First-principles data

According to r2SCAN, harmonic, at constant volume, BaSrMgWO6 (space group F-43m, #216) has a lattice specific heat at 298 K in the harmonic approximation (r2SCAN) of 197 J/(mol K).

At the r2SCAN+rVV10, harmonic, at constant volume level, Ba3Ta2O7 (space group I4/mmm) shows a lattice specific heat at 298 K in the harmonic approximation (r2SCAN) of 248 J/(mol K).

According to r2SCAN, harmonic, at constant volume, LaPt6B2 (space group P6/mmm) has a lattice specific heat at 298 K in the harmonic approximation (r2SCAN) of 198.0 J/(mol K).

At the r2SCAN+rVV10, harmonic, at constant volume level, YZr2N3 (space group P-3m1, #164) shows a lattice specific heat at 298 K in the harmonic approximation (r2SCAN) of 118.8 J/(mol K).

At the r2SCAN, harmonic, at constant volume level, ThCuAsSe (space group P21/c, #14) (element: Cu) shows a lattice specific heat at 298 K in the harmonic approximation (r2SCAN) of 96.0 J/(mol K).

At the r2SCAN, harmonic, at constant volume level, Ba8Bi3AsSe2 (space group C2) shows a lattice specific heat at 298 K in the harmonic approximation (r2SCAN) of 344 J/(mol K).

At the r2SCAN, harmonic, at constant volume level, Zn2VN3 (space group Cmc21, #36) shows a lattice specific heat at 298 K in the harmonic approximation (r2SCAN) of 109.8 J/(mol K).

According to r2SCAN, harmonic, at constant volume, Nb4O5 (space group Cmmm, #65) has a lattice specific heat at 298 K in the harmonic approximation (r2SCAN) of 176.4 J/(mol K).

According to r2SCAN+rVV10, harmonic, at constant volume, CuPt-ordered InSb0.5As0.5 (space group R3m, #160) has a lattice specific heat at 298 K in the harmonic approximation (r2SCAN) of 48.0 J/(mol K).

At the r2SCAN, harmonic, at constant volume level, Ga2TeSe2 (space group I41md, #109) shows a lattice specific heat at 298 K in the harmonic approximation (r2SCAN) of 118.0 J/(mol K).

According to r2SCAN, harmonic, at constant volume, LaAuO3 (space group Pbcm, #57) (element: Au) has a lattice specific heat at 298 K in the harmonic approximation (r2SCAN) of 100.5 J/(mol K).

At the r2SCAN, harmonic, at constant volume level, Ba2LaAuO4(O2) (space group Pc, #7) shows a lattice specific heat at 298 K in the harmonic approximation (r2SCAN) of 211 J/(mol K).

At the r2SCAN, harmonic, at constant volume level, PrPaO4 (space group I41/amd, #141) shows a lattice specific heat at 298 K in the harmonic approximation (r2SCAN) of 121.2 J/(mol K).

According to r2SCAN+rVV10, harmonic, at constant volume, LiBiBr4 (space group C2/m) has a lattice specific heat at 298 K in the harmonic approximation (r2SCAN) of 145.2 J/(mol K).

At the r2SCAN, harmonic, at constant volume level, CaTi5O11 (space group Pnma) shows a lattice specific heat at 298 K in the harmonic approximation (r2SCAN) of 316 J/(mol K).

According to r2SCAN, harmonic, at constant volume, rock-salt TiC has a lattice specific heat at 298 K in the harmonic approximation (r2SCAN) of 33.8 J/(mol K). Measurements on it find a heat capacity of 33.64 J/(mol K) (298 K).